Simulation summary

- osmium boride Os₂B₃ (P6₃/mmc): BEEF-vdW cell volume 97.11 Å³, number of formula units Z 2
- Pd4InGaAl4 (C2/m): r²SCAN+rVV10 cell volume 331.5 Å³, number of formula units Z 2
- zuktamrurite (FeP₂): GGA-PBE cell volume 76.12 Å³, number of formula units Z 2
- Cu₂PbSeTe₂ (Cmc2₁): r²SCAN cell volume 674.4 Å³, number of formula units Z 4
- alpha-PbO2-type TiO₂: GGA-PBEsol cell volume (12 atoms) 121.7 Å³, volume per atom 10.14 Å³
- SrCaAg3In (Cm): GGA-PBEsol cell volume (12 atoms) 292.6 Å³
- sodium gadolinium yttrium oxide Na₂GdYO₄ (I4̄m2): r²SCAN cell volume (16 atoms) 221.4 Å³, volume per atom 13.84 Å³
- intermetallic MgNbFe₂ (Fm3̄m): AM05 cell volume 212.5 Å³, number of formula units Z 4
- Al2Ga4Se3S3 (Cm): r²SCAN+D3(BJ) cell volume 554.6 Å³, number of atoms in the cell 24
- Ba2CuAg (R3m): r²SCAN+SOC cell volume (hexagonal axes) 467.5 Å³, number of atoms in the cell 12, volume per atom 38.95 Å³
- HfZrN2 (P-3m1): r²SCAN cell volume 94.67 Å³, number of atoms in the cell 8
- SnSi₆C₇ (R3m): GGA-PBEsol cell volume (hexagonal axes) 466.2 Å³, number of atoms in the cell 42
- LiAgTaNbO₆ (C2): SevenNet-0 (machine-learned potential) cell volume (Z = 2) 273.0 Å³, volume per atom 13.65 Å³
- lutetium zirconium oxide Lu₂Zr₂O₇ (C2/m): PET-MAD-S 1.6 (machine-learned potential) cell volume (Z = 2) 346.0 Å³
- ScSbS₂F₂ (Pmn2₁): r²SCAN+rVV10 cell volume 243.6 Å³, number of atoms in the cell 12
- CsAlSbCl7 (Cc): GGA-PBE cell volume 1564 Å³, number of formula units Z 4, volume per atom 39.11 Å³
- strontium tin arsenide SrSn₂As₂ (R3̄m): r²SCAN+rVV10 cell volume (hexagonal axes) 412.8 Å³, number of formula units Z 3, volume per atom 27.52 Å³
- intermetallic TaAl (P6̄m2): EAM (force field) (remark: doubtful: it relaxed to a cell whose proportions differ from the given one's by over 8%) cell volume 35.13 Å³, number of formula units Z 1
- Ba₄CdScRuMoO₁₂ (Pmmn): r²SCAN+U+rVV10 cell volume 554.4 Å³, number of atoms in the cell 40
- α-quartz GeO₂ (P3₂21): rigid-ion Morse (force field) cell volume (Z = 3) 149.6 Å³
- magnesium cobalt copper oxide Mg₂Co₂CuO₅ (Amm2): GGA-PBEsol (remark: doubtful: it relaxed to a cell whose proportions differ from the given one's by over 8%) cell volume 196.3 Å³, number of formula units Z 2, volume per atom 9.816 Å³
- NbSe₂Br₂ (P1̄): vdW-DF-cx cell volume 256.2 Å³, number of formula units Z 2
- strontium titanium oxide Sr₂TiO₄ (P2₁/c): r²SCAN cell volume 433.4 Å³, number of atoms in the cell 28, volume per atom 15.48 Å³
- In₂Al₄N₃P₃ (P3m1): PET-OMat-S (machine-learned potential) cell volume (Z = 1) 205.0 Å³